* zirconium tin carbide MAX phase: PBEsol with spin–orbit coupling a-axis resistivity at 300 K 15 μΩ·cm, ρ (I ∥ c) at 300 K 29 μΩ·cm
* L12 trititanium aluminide: r²SCAN intraband plasma frequency 2.79 eV, rms Fermi velocity ⟨v_F²⟩^(1/2) 2.26 ×10⁵ m/s
* h-boron nitride, B-site C adjacent to B-site Mg: HSE06 (remark: C_B–Mg_B(-2) has rearranged away from the named sites; shallow levels aren't counted) min. stable charge state -2 e
* Y₂Fe₂CoIr (C2/m): r2SCAN with spin-orbit coupling, self-consistent self-consistent r2SCAN magnetocrystalline anisotropy constant K 3.05 MJ/m³, magnetocrystalline anisotropy energy (MAE) per magnetic atom from self-consistent r²SCAN calculations 0.639 meV
* Am₂O₂Se (P-3m1): r²SCAN perceptual lightness L* 44, CIELAB a* -4, CIE 1976 b* coordinate -13, chroma C* 13
* Ca4PtAgAu2 (R-3m): r²SCAN perceptual lightness L* 82, CIELAB a* -5, CIE 1976 b* coordinate 13, chroma C* 14
* Lu₂Be₂GeO₇ (P-42₁m): r²SCAN formation energy per atom -3.08 eV per atom
* Sc4SnC2Te (P-6m2): r²SCAN intensity reflection coefficient at 450 nm 36 %, intensity reflection coefficient at 550 nm 46 %, intensity reflection coefficient at 633 nm 53 %, intensity reflection coefficient at 650 nm 52 %
* Li2PbNpO6 (R3): r²SCAN atomic volume 12.0 Å³/atom
* C₆H₉BrN₂Se₂ (C2/c), on the lattice of C6H9BrN2S2: r2SCAN+rVV10 theoretical direct gap Eg,dir 2.538 eV
* Ca2RuCu3Ge4 (P-4m2): r²SCAN number of electrons in occupied 4p states per Ge atom 3.3, occupied Ge 4p band centre relative to EF -3.37 eV
* AgCuCrF₆ (C2/c), at 300 K: r2SCAN+U median free path ℓ of the phonons that carry heat 4.6 nm, median vg (heat carriers) 1.6 km/s, median relaxation time of heat-carrying phonons 3.0 ps